First-principles data

Nb12CuPb3 (Fm-3) | GGA-PBEsol | volume of the conventional unit cell (Z = 4) 1156 Å³
Sr2GaNbO6 (Fm-3m) | optB88-vdW | cell volume V 506.5 Å³ | number of atoms in the cell 40 | volume per atom 12.66 Å³
Mg2Zn3S4Te (R3m) | GGA-PBEsol | unit cell volume (hexagonal axes) 666.4 Å³ | number of formula units Z 3 | volume per atom 22.21 Å³
CdHg6SeS6 (Imm2) | PET-OMat-S+D3(BJ) (machine-learned potential) | unit cell volume (Z = 2) 736.5 Å³
hexagonal MnCoGe (P63/mmc) | vdW-DF-cx | unit cell volume (6 atoms) 70.54 Å³
Ti2Os (I4/mmm) | r²SCAN | cell volume V (Z = 2) 91.98 Å³
hexagonal perovskite Ba3MgSb2O9 | r2SCANh | unit cell volume (Z = 2) 426.6 Å³
Ga4AlAs2Sb3 (Imm2) | HSE06 | unit cell volume 527.8 Å³ | number of formula units Z 2 | volume per atom 26.39 Å³
CrMoPt4 (P4/mmm) | MACE-MPA-0 (machine-learned potential) | unit cell volume (6 atoms) 90.17 Å³
AgP2 (P21/c) | HSEsol | unit cell volume (Z = 4) 220.3 Å³
Hg5SSe4 (I4/mmm) | GGA-PBEsol | unit cell volume 445.7 Å³ | number of atoms in the cell 20
NaMgBO3 (C2/c) | r2SCAN+rVV10 | volume of the conventional unit cell 234.7 Å³ | number of atoms in the cell 24